DFT results

- BaNbF₆ in R3̄m: DFT (r2SCAN) avg. spin mag. moment per Nb (own + induced) 1 Bohr magnetons
- MoNiP in Pnma: DFT (r2SCAN) ΔEf -0.55 eV atom⁻¹
- Ag₂HgGeS₄ in I4̄2m, point defect V_Hg[0], Hg-rich: DFT (r2SCAN) formation energy without structural relaxation 2.22 eV
- Na₃NpSn₂Se₆ in C2/m: r2SCAN+rVV10 largest on-site spin moment (sphere-integrated) 3.08 Bohr magnetons
- Ag(AsF₆)₂ in P1̄: r2SCAN+rVV10 and HSE06 vibrational frequency with the highest IR intensity 328 cm-1, absolute infrared intensity of the most intense band 585 km/mol, sum of infrared (IR) band intensities 3495 km/mol, highest polar longitudinal optical phonon frequency 786 cm-1
- C₁₁H₁₅CuN₃O₅ in P1̄: r2SCAN+rVV10 shifted to the HSE06 gap long-wavelength limit of the optical refractive index n∞ 1.72, ε∞ 2.97, index of refraction at 589 nm 1.76, Δn(λ → ∞) 0.375, Δn at 589 nm 0.423, reciprocal dispersive power 24
- InCrF₄ in C2/c: r2SCAN+U elastic tensor component C11 72.9 GPa, elastic tensor component C12 19.4 GPa, elastic tensor component C13 27.4 GPa, elastic tensor component C22 61.6 GPa, elastic tensor component C23 31.0 GPa, elastic tensor component C33 62.0 GPa
- K₃TlCl₄ in I4/mmm: hybrid DFT (HSE06) calculated direct band gap 4.43 eV, calculated band gap including spin-orbit coupling 3.80 eV, calculated smallest direct gap including spin–orbit coupling (SOC) 3.80 eV
- Si₂GeSn in P3m1: hybrid DFT (HSE06) (remark: doubtful) calculated band gap 0.27 eV
- CrFe₂Rh in I4/mmm, (101) face, Cr termination above Fe: DFT (r2SCAN) work function 3.62 eV
- C₁₂H₁₄N₄O₄Zn in C2/c: r2SCAN+rVV10 ΔEf -0.33 eV atom⁻¹
- C₁₆Co₂F₂₄Se₈ in P1̄: rVV10 ΔEf -0.97 eV atom⁻¹
- Y₅SbSe₄ in Immm: r2SCAN+rVV10 bulk modulus B 81 GPa
- CeB₄O₆(OH)₂Cl in Cc: r2SCAN+U average frequency weighted by the Ce partial VDOS 126 cm-1, average frequency weighted by the H partial VDOS 1673 cm-1, average frequency weighted by the B partial VDOS 894 cm-1, average frequency weighted by the O partial VDOS 567 cm-1, average frequency weighted by the Cl partial VDOS 167 cm-1
- La2V2Ge3 in Cmmm: DFT (r2SCAN) largest atomic magnetic moment 0.51 Bohr magnetons, magnetization 0.00 T, absolute value of the spin polarization at EF 0.00 %, energetic preference for ferromagnetism over the lowest-lying alternative ordering -18 meV per magnetic atom
- Mg3CdTe4 in P-4m2, (100) surface: band alignment in G0W0 (on r2SCAN's bands) IP (G0W0, most stable surface) 6.96 eV, depth of the G0W0 quasiparticle conduction band edge below the vacuum level 3.57 eV
- YbMgNiH₄ in P2₁3: DFT (r2SCAN) mean Bader charge on ytterbium atoms 1.48 e, mean Bader charge on magnesium atoms 1.62 e, mean Bader charge on nickel atoms -0.57 e, mean Bader charge on hydrogen atoms -0.63 e
- AgZnGaS₃ in I4̄2d: a fit to the RPA's screening (on r2SCAN's bands) range-separation parameter μ 1.27 Å⁻¹
- rhombohedral NdOF, mobile electrons: r2SCAN + spin-orbit coupling thermoelectric power at 300 K and a carrier density of 1e+18 cm⁻³ -650 μV/K, thermoelectric power at 300 K and a carrier density of 1e+19 cm⁻³ -451 μV/K, thermoelectric power at 300 K and a carrier density of 1e+20 cm⁻³ -253 μV/K, thermoelectric power at 300 K and a carrier density of 1e+21 cm⁻³ -70 μV/K
- Mg₂BrCl₃ in R3̄m, point defect Pm_Mg, site 3a at 0 0 0: r2SCAN+rVV10 with HSE06 band edges 0–0 transition energy for hole capture starting from charge state 0 5.00 eV, structural relaxation energy after a defect of charge 0 captures a hole 0.65 eV, ⟨ħω⟩ (h⁺ capture, initial q = 0) 32 meV, classical hole capture barrier from the configuration coordinate diagram (initial charge 0) 7.26 eV, Eem (radiative h⁺ capture, initial charge 0) 4.35 eV, photoluminescence linewidth at 300 K for recombination of a valence-band hole with the defect in charge state 0 0.46 eV
- Ni2AuCuIn2 in P3m1: MACE-MPA-0 (machine-learned potential) ΔEf -0.03 eV atom⁻¹
- Ba₂Nb₂O₇ in Cmc2₁: DFT (r2SCAN) mean Bader basin volume V_Bader of Ba 22.6 Å3, mean Bader basin volume V_Bader of Nb 9.5 Å3, mean Bader basin volume V_Bader of O 14.4 Å3
- cubic Y₂O₃, point defect Sb_Y, site 8a at 0 0 0: r2SCAN with HSE06 band edges (0/2+) transition level above the valence band 3.17 eV, (0/2+) transition level below the conduction band 2.48 eV, (2-/0) transition level above the valence band 4.59 eV, (2-/0) transition level below the conduction band 1.07 eV
- VCrMn2 in P4/mmm: r2SCAN + spin-orbit coupling spin contribution to the magnetization 0.21 T
- perovskite GdMnO₃: r2SCAN+U (remark: without scattering by spins) r2SCAN+U phonon thermal conductivity in the a direction at 300 K from Boltzmann transport theory 4.95 W/(m·K), κ_lat,b (300 K, BTE, r²SCAN+U) 6.77 W/(m·K), κL along c at 300 K (r2SCAN+U, phonon BTE) 5.63 W/(m·K), phonon thermal conductivity κph in the direction where it is highest, from the Boltzmann equation with r2SCAN+U at 300 K 6.77 W/(m·K), directionally averaged isotopically pure lattice thermal conductivity κ_lat at 300 K from the Boltzmann transport equation with r²SCAN+U 5.84 W/(m·K)
- Ba₂CN₂Cl₂ in C2/m: DFT (PBEsol) total (electronic + ionic) dielectric constant 7.9
- C₃I₃As₃ in R3̄c, at 3 GPa: DFT (LDA) mh* (harmonic average over directions) 0.637 mₑ
- RbErSnTe3 in P21/m: r2SCAN+rVV10 energy separation between the two highest valence bands 0.33 eV
- HfGeO4 in I41/a: hybrid DFT (HSE06) κL along the highest-κL direction (BTE, HSE06, 300 K) 13.75 W/(m·K), increase in lattice thermal conductivity on isotopic purification at 300 K (HSE06) 0.96 %
- Ca3Al2Si3O12 in Ia-3d, Ca vacancy: r2SCAN with HSE06 band edges (remark: further charges may be stable) zero-phonon line for electron capture in charge state -1 4.59 eV, Franck-Condon shift dFC for capture of an electron by a center of charge -1 1.33 eV, mean energy of the phonons coupled to electron capture by a center of charge -1 77 meV, lower bound to the Huang-Rhys S factor for electron capture at a centre in charge state -1 17.2, classical energy barrier to non-radiative electron capture by the defect in charge state -1 2.02 eV, Eem (radiative e⁻ capture, initial charge -1) 3.27 eV
- Y2SnSe4 in C2/m: r2SCAN+rVV10 calculated smallest direct gap including spin–orbit coupling (SOC) 1.47 eV
- C24H24O2S6 in P-1: r2SCAN+rVV10 elastic tensor component C24 -3.6 GPa, elastic tensor component C25 -2.1 GPa, elastic tensor component C26 0.1 GPa, elastic tensor component C34 -1.3 GPa, elastic tensor component C35 -2.9 GPa, elastic tensor component C36 2.3 GPa